Calculated properties

Q: What does r2SCAN+rVV10 give for the 121Sb Mössbauer spectrum of Tl2BiSbTe4 (P2/m)?
A: The Sb isomer shift relative to InSb is -6.77 mm/s.

Q: What does r2SCAN meta-GGA give for the 121Sb Mössbauer spectrum of NiAs-type MnSb (P63/mmc)?
A: The Sb isomer shift relative to InSb is -0.11 mm/s, the Mössbauer quadrupole coupling of antimony is -1.69 mm/s, the electric field gradient V_zz at Sb is 3.85 ×10²¹ V/m² and the η of the EFG at Sb is 0.00.

Task: estimate the r2SCAN+rVV10 result for the 121Sb Mössbauer spectrum of AuSb (Cmcm).
Answer: Sb isomer shift relative to InSb -2.42 mm/s, Mössbauer quadrupole coupling of antimony 3.86 mm/s, electric field gradient V_zz at Sb -8.80 ×10²¹ V/m² and η of the EFG at Sb 0.64

Q: What does r2SCAN meta-GGA give for 121Sb Mössbauer spectroscopy of Sr2CmSbO6 (#14)?
A: The Sb isomer shift relative to InSb is 7.98 mm/s, the Mössbauer quadrupole coupling of antimony is -0.47 mm/s, the electric field gradient V_zz at Sb is 1.08 ×10²¹ V/m² and the η of the EFG at Sb is 0.93.

Q: What does r2SCAN meta-GGA give for 121Sb Mössbauer spectroscopy of FeBa3Sb2O9 (#12)?
A: The Sb isomer shift relative to InSb is 6.47 mm/s, the Mössbauer quadrupole coupling of antimony is -1.10 mm/s, the electric field gradient V_zz at Sb is 2.51 ×10²¹ V/m² and the η of the EFG at Sb is 0.82.

Q: What does r2SCAN meta-GGA give for 121Sb Mössbauer spectroscopy of BiSbTeO6 (#163)?
A: The Sb isomer shift relative to InSb is 7.69 mm/s, the Mössbauer quadrupole coupling of antimony is -2.03 mm/s, the electric field gradient V_zz at Sb is 4.64 ×10²¹ V/m² and the η of the EFG at Sb is 0.00.

Task: estimate the r2SCAN+rVV10 result for the 121Sb Mössbauer spectrum of Bi2SbAs3 (Pmmn).
Answer: Sb isomer shift relative to InSb -4.08 mm/s, Mössbauer quadrupole coupling of antimony 2.55 mm/s, electric field gradient V_zz at Sb -5.82 ×10²¹ V/m² and η of the EFG at Sb 0.11

Task: estimate the r2SCAN+rVV10 result for 121Sb Mössbauer spectroscopy of zinc-blende GaSb (#216).
Answer: Sb isomer shift relative to InSb 0.76 mm/s and Mössbauer quadrupole coupling of antimony 0.00 mm/s